Within PBE, rhombohedral MnZr(BO3)2 (R-3) is found to have a net magnetic moment of 0.00 μB/formula unit.
Within PBE, rhombohedral YFe3 (R-3m) is found to have a net magnetic moment of 5.53 μB/formula unit.
Within r2SCAN, orthorhombic CuFeCoSn2 (Pmma) (remark: another spin order may be lower) is found to have a net magnetic moment of 3.41 μB/formula unit.
orthorhombic Sr4Mn2Ga2O11 (Cmmm) was studied in r2SCAN, where its net magnetic moment equals 0.00 μB/formula unit.
Within r2SCAN+rVV10, tetragonal MgCdSn2As4 (I-4) is found to have a net magnetic moment of 0.00 μB/formula unit.
Within r2SCAN, CaMg5 (P-62m) is found to have a net magnetic moment of 0.00 μB/formula unit.
HfFeS2 (P-31m) was studied in HSE06 (remark: not the ground state), where its net magnetic moment equals 2.00 μB/formula unit.
Within r2SCAN, cubic LiYF4 (I-43d) is found to have a net magnetic moment of 0.00 μB/formula unit.